r²SCAN+rVV10 predicts that Cs2LiBiCl6 [Fm-3m, no. 225] has a NN Li–Cl separation of 2.55 angstrom, a NN Bi–Cl separation of 2.70 angstrom and a NN Cs–Cl separation of 3.71 angstrom. r2SCAN predicts that CsNF6 [R-3m] has a NN N–F separation of 1.56 angstrom and a NN Cs–F separation of 3.18 angstrom. r²SCAN+rVV10 gives BaLa2PtTe5 [P4/mbm, no. 127] a NN Pt–Te separation of 2.59 angstrom, a NN La–Te separation of 3.20 angstrom and a NN Ba–Te separation of 3.81 angstrom. r2SCAN predicts that Fe2NiGaN [P4/mmm, no. 123] has a NN Ni–N separation of 1.88 angstrom, a NN Fe–N separation of 1.90 angstrom and a NN Fe–Ga separation of 2.67 angstrom. r2SCAN gives Ca2Pd2Cd [Immm, no. 71] a nearest-neighbour Pd–Pd distance of 2.71 angstrom, a NN Pd–Cd separation of 2.74 angstrom and a NN Ca–Pd separation of 3.03 angstrom. r2SCAN predicts that Ni2CoSi [P21/m, no. 11] has a NN Co–Si separation of 2.31 angstrom and a NN Ni–Si separation of 2.31 angstrom. r2SCAN gives MnRh4Ga5 [P4/mmm, no. 123] a NN Rh–Ga separation of 2.58 angstrom and a NN Mn–Ga separation of 2.65 angstrom. r2SCAN gives Ca4AgAu3 [I4/mmm, no. 139] a NN Ca–Au separation of 3.09 angstrom and a NN Ca–Ag separation of 3.15 angstrom. r2SCAN predicts that Y2ScSnC [P4/mmm, no. 123] has a NN Sc–C separation of 2.28 angstrom, a NN Y–C separation of 2.44 angstrom and a NN Y–Sn separation of 3.34 angstrom. r2SCAN predicts that Ti10Nb4Ga [C2/m, no. 12] has a nearest-neighbour Nb–Nb distance of 2.75 angstrom, a NN Ti–Nb separation of 2.78 angstrom, a nearest-neighbour Ti–Ti distance of 2.80 angstrom and a NN Ti–Ga separation of 2.83 angstrom. r2SCAN gives La13In2 [P-1, no. 2] a NN La–In separation of 3.28 angstrom and a nearest-neighbour La–La distance of 3.36 angstrom. r²SCAN+rVV10 gives ordered Na0.5Li0.5CaCl3 [R3, no. 146] a NN Li–Cl separation of 2.54 angstrom, a NN Na–Cl separation of 2.68 angstrom and a NN Ca–Cl separation of 2.69 angstrom. r2SCAN gives CaW2Si2C [P4/mmm] a NN W–C separation of 2.09 angstrom, a nearest-neighbour Si–Si distance of 2.39 angstrom and a NN Ca–C separation of 2.72 angstrom. r²SCAN+rVV10 predicts that Na2HfBr6 [P-31m] has a NN Hf–Br separation of 2.62 angstrom and a NN Na–Br separation of 2.91 angstrom. r2SCAN gives Au8Al [I4/mmm, no. 139] a nearest-neighbour Au–Au distance of 2.82 angstrom and a NN Au–Al separation of 2.84 angstrom. r2SCAN predicts that RbBiF4 [Pmmn, no. 59] has a NN Bi–F separation of 2.15 angstrom and a NN Rb–F separation of 2.77 angstrom. r2SCAN predicts that chromium(III) nitride [Pmmn, no. 59] has a NN Cr–N separation of 1.88 angstrom. r²SCAN+rVV10 predicts that LaSnSb2 [P4/nmm] has a nearest-neighbour Sb–Sb distance of 3.14 angstrom, a nearest-neighbour Sn–Sn distance of 3.14 angstrom and a NN La–Sb separation of 3.23 angstrom. r2SCAN gives Sc5Mg4Zn [P4/mmm] a NN Sc–Zn separation of 2.93 angstrom and a NN Sc–Mg separation of 3.10 angstrom. r2SCAN gives Cu2SF [Imma, no. 74] a NN Cu–F separation of 2.06 angstrom and a NN Cu–S separation of 2.21 angstrom. r2SCAN predicts that K4BaF6 [R-3c, no. 167] has a NN Ba–F separation of 2.52 angstrom and a NN K–F separation of 2.58 angstrom. r²SCAN+rVV10 gives Ba3Ag2Sb4 [C2/m, no. 12] a NN Ag–Sb separation of 2.72 angstrom and a NN Ba–Sb separation of 3.55 angstrom. r2SCAN predicts that La4PtIn12 [Im-3m, no. 229] has a NN Pt–In separation of 2.74 angstrom, a nearest-neighbour In–In distance of 3.16 angstrom and a NN La–In separation of 3.39 angstrom. r2SCAN predicts that Ni2Zn3Sn2 [P63/mmc, no. 194] has a NN Ni–Zn separation of 2.40 angstrom, a nearest-neighbour Zn–Zn distance of 2.45 angstrom and a NN Ni–Sn separation of 2.63 angstrom.